At the LDA level, Na2SeO4 (sodium selenate) (Fddd, #70) shows a unit cell volume of 740.4 Å³ and a number of formula units Z of 8.